Calculated properties

Q: What does r2SCAN + spin-orbit coupling give for the lithium iron fluoride LiFe<sub>2</sub>F<sub>6</sub> (P4<sub>2</sub>/mnm, No. 136)?
A: The magnetocrystalline anisotropy coefficient is 0.22 MJ/m³ and the magnetic anisotropy energy (MAE) is 0.068 meV per magnetic atom.

Task: estimate the r2SCAN+D3 result for monoclinic CuF<sub>2</sub>.
Answer: formation enthalpy -1.8 eV atom⁻¹
In experiments on it, the formation enthalpy is -538.9 kJ/mol (monoclinic, 298 K).

Q: What does r²SCAN give for Nb<sub>4</sub>B<sub>2</sub>SnSb (P-6m2, No. 187) (at the lattice parameters of Nb<sub>4</sub>B<sub>2</sub>SnAs)?
A: The D(E) averaged from about 0.2 eV below to about 0.2 eV above E<sub>F</sub> is 0.297 states/eV per atom.

Task: estimate the rVV10 result for rock-salt PbSe (Fm-3m) (+4.5% shear strain between [110] and [001]) (remark: without LO-TO splitting).
Answer: highest optical phonon frequency at Γ 51 1/cm
Experiment gives unstrained PbSe (Fm-3m) a zone-centre TO phonon of 5.4 meV (far-infrared reflection).

Q: What does r²SCAN give for MgZn6Ga12 (R-3)?
A: The absorption cross section per unit volume of a small sphere in water from 400 to 700 nm is 6.0 μm²/μm³ and the absorption cross section per unit volume of a small sphere in water from 700 to 1350 nm is 1.3 μm²/μm³.

Task: estimate the Slack's formula on r2SCAN's elastic constants result for Ca<sub>16</sub>Hf<sub>15</sub>TeO<sub>48</sub> (P1, No. 1).
Answer: Slack-model lattice thermal conductivity κ<sub>L</sub> at 300 K 4.2 W/(m K)

Q: What does r²SCAN give for the yttrium tantalum carbide Y<sub>2</sub>Ta<sub>2</sub>C<sub>3</sub> (C2/m, No. 12)?
A: The d<sub>NN</sub>(Ta–C) is 2.12 Å and the d<sub>NN</sub>(Y–C) is 2.50 Å.

Q: What does r²SCAN give for a (0 1 0) slab of intermetallic Ho<sub>2</sub>Ni<sub>2</sub>Pb (Cmmm, No. 65) (Pb termination above Ho)?
A: The WF is 4.5 eV.

Task: estimate the r²SCAN result for CsAlSiO<sub>4</sub> (Pna2<sub>1</sub>, No. 33).
Answer: formation enthalpy -3.0 eV atom⁻¹

Q: What does B3PW91 give for Ga<sub>2</sub>B<sub>4</sub>As<sub>3</sub>Sb<sub>3</sub> (P3m1, No. 156)?
A: The theoretical minimum direct energy gap is 1.276 eV.

Task: estimate the r2SCAN+rVV10 result for Y4MgSe7 (Cm) (remark: without LO-TO splitting).
Answer: highest optical phonon frequency at Γ 250 1/cm

Task: estimate the HSE06 + spin-orbit coupling result for electron carriers in r-BN (R3m, No. 160).
Answer: S (600 K, doping 1e+18 cm⁻³) -646 μV K⁻¹, S (600 K, doping 1e+19 cm⁻³) -448 μV K⁻¹, S (600 K, doping 1e+20 cm⁻³) -255 μV K⁻¹ and S (600 K, doping 1e+21 cm⁻³) -97 μV K⁻¹

Q: What does r2SCAN with HSE06 band edges give for Se vacancy in Mg2ZnSeS2 (Cmc21)?
A: The transition level (2+/0) above E<sub>v</sub> is 2.04 eV, the transition level (2+/0) below E<sub>c</sub> is 1.77 eV, the acceptor level (0/-) above E<sub>v</sub> is 3.59 eV, the acceptor level (0/-) below E<sub>c</sub> is 0.22 eV, the double acceptor level (-/2-) above E<sub>v</sub> is 3.73 eV and the double acceptor level (-/2-) below E<sub>c</sub> is 0.08 eV.

Task: estimate the r2SCAN+rVV10 result for the cesium rubidium tin iodide CsRbSnI<sub>4</sub> (I4mm, No. 107).
Answer: hole effective mass in the ab plane 0.083 mₑ

Q: What does r²SCAN give for intermetallic Ca<sub>3</sub>MgIn (Cmcm, No. 63)?
A: The elastic modulus c<sub>11</sub> is 59.7 GPa, the elastic modulus c<sub>12</sub> is 22.6 GPa, the elastic modulus c<sub>13</sub> is 1.6 GPa, the elastic modulus c<sub>22</sub> is 34.7 GPa, the elastic modulus c<sub>23</sub> is 22.2 GPa and the elastic modulus c<sub>33</sub> is 60.6 GPa.

Task: estimate the dielectric-dependent PBE0 result for amorphous Be<sub>0.6</sub>Ta<sub>0.4</sub>O<sub>1.6</sub>/gallium nitride (remark: a learned potential made the glass).
Answer: theoretical E<sub>g</sub> of the dielectric 6.22 eV